First-principles data

Compound	Space group	Method	Remark	Result
PbSn2As2	R-3m	r2SCAN+rVV10	-	cell volume V (hexagonal axes) 394.1 Å³; number of formula units Z 3
N$_4$RuTiV$_2$	P3m1, no. 156	PET-OMat-S (machine-learned potential)	-	cell volume V 85.98 Å³; number of formula units Z 1
Pd2Si	P-62m	DFT (PBEsol)	-	cell volume V 124.8 Å³; number of atoms in the cell 9
B$_2$Li$_2$Na$_2$O$_5$	Cmcm, no. 63	DFT (r2SCAN)	-	cell volume V 436.9 Å³; number of atoms in the cell 44; volume per atom 9.930 Å³
InMgNO	Pmc2$_1$, no. 26	DFT (PBEsol)	-	cell volume V 111.5 Å³; number of atoms in the cell 8
Al$_2$Co$_2$Si	C2/m, no. 12	N12	-	cell volume V (10 atoms) 125.7 Å³
SnPb3CGe3	P3m1	hybrid DFT (HSE06)	-	cell volume V (Z = 1) 218.7 Å³
CrMoN$_3$V	P3m1, no. 156	SOGGA11	doubtful	cell volume V (6 atoms) 54.75 Å³; volume per atom 9.125 Å³